DFT-PBEsol run on Ag₂Sn in Cmcm, orthorhombic, in the unit cell of Ag₂Al finished: elastic Debye temperature = 267.4 K
optB86b-vdW run on SrLaO(OH)Se in R3̄m, rhombohedral finished: net moment = 0.00 μB/atom
DFT (r2SCAN) run on K2MoO3S in C2/m finished: mean electron mass = 6.50 m_e
DFT (r2SCAN) run on CaAl₂Si₂ in P3̄m1, trigonal finished: states at the Fermi level per eV per atom of its element (Ca 3d) = 0.077, states at the Fermi level per eV per atom of its element (Al 3p) = 0.035, states at the Fermi level per eV per atom of its element (Si 3p) = 0.097